Cr2Ni6Ru (space group C2/m, no. 12), 99Ru Mössbauer spectrum / r2SCAN / isomer shift against Ru metal (Ru) 0.10 mm/s / quadrupole coupling (Ru) -0.39 mm/s / field gradient Vzz (Ru) -5.09 ×10²¹ V/m² / field gradient's asymmetry (Ru) 0.34
NbCoRuGa (space group F-43m, no. 216), 99Ru Mössbauer spectrum / r2SCAN / isomer shift against Ru metal (Ru) -0.17 mm/s / quadrupole coupling (Ru) -0.04 mm/s / field gradient Vzz (Ru) -0.56 ×10²¹ V/m² / field gradient's asymmetry (Ru) 0.00
La2MnRu2 (space group Immm, no. 71), 99Ru Mössbauer spectrum / r2SCAN / isomer shift against Ru metal (Ru) 0.08 mm/s / quadrupole coupling (Ru) -0.87 mm/s / field gradient Vzz (Ru) -11.2 ×10²¹ V/m² / field gradient's asymmetry (Ru) 0.48
SrCaLa2Ru (space group P4/mmm), 99Ru Mössbauer spectrum / r2SCAN / isomer shift against Ru metal (Ru) -0.02 mm/s / quadrupole coupling (Ru) -0.89 mm/s / field gradient Vzz (Ru) -11.4 ×10²¹ V/m² / field gradient's asymmetry (Ru) 0.00